DFT-PBEsol gives GeIn₂S₂Te₂ in Imm2, orthorhombic a unit cell volume (14 atoms) of 351.3 Å³.
r2SCAN+rVV10 gives TlBiCu₂O₄ in Imm2, orthorhombic a conventional cell volume of 221.9 Å³ and a number of formula units Z of 2.
DFT-HSE06 predicts that Tl₂HgGeTe₄ in I-42m, tetragonal has a unit-cell volume of 526.8 Å³ and a number of formula units Z of 2.
PET-MAD-S 1.6 (machine-learned potential) gives BaPd₂PAs in P4mm, tetragonal a volume of the unit cell of 107.8 Å³ and a number of formula units Z of 1.